First-principles data

Compound; Space group; Functional; Unit cell volume (12 atoms) [Å³]
TaNbP2; P3m1; PET-OMAD-S (machine-learned potential); 192.4